First-principles data

r2SCAN+rVV10 shifted to the HSE06 gap predicts that C$_{34}$H$_{30}$O$_8$ (P$\bar{1}$) has a refractive index n (λ → ∞) of 1.87, an electronic contribution to the dielectric constant of 3.50, a RI at 589 nm of 2.04, a Δn (long-wavelength limit) of 0.729, a Δn(589 nm) of 1.063 and a direct optical absorption onset E$_{onset}$ at 1 μm⁻¹ of 2.90 eV.

r2SCAN shifted to the HSE06 gap predicts that Ca$_2$GaNbO$_6$ (calcium gallium niobium oxide) (C2/m) has a refractive index n (λ → ∞) of 2.05, an electronic contribution to the dielectric constant of 4.22, a RI at 589 nm of 2.10, a Δn (long-wavelength limit) of 0.021, a Δn(589 nm) of 0.021 and a V$_d$ of 31.

r2SCAN shifted to the HSE06 gap predicts that BaCm(CO$_3$)$_2$F (R$\bar{3}$m) has a refractive index n (λ → ∞) of 1.73, an electronic contribution to the dielectric constant of 2.99, a RI at 589 nm of 1.74, a Δn (long-wavelength limit) of 0.131, a Δn(589 nm) of 0.138 and a V$_d$ of 69.

r2SCAN+rVV10 shifted to the HSE06 gap predicts that BaAu$_2$Te$_2$ (barium gold telluride) (Pnma) has a refractive index n (λ → ∞) of 3.58, an electronic contribution to the dielectric constant of 12.8, a RI at 589 nm of 4.15, a Δn (long-wavelength limit) of 0.188, a Δn(589 nm) of 0.948 and a direct optical absorption onset E$_{onset}$ at 1 μm⁻¹ of 0.92 eV.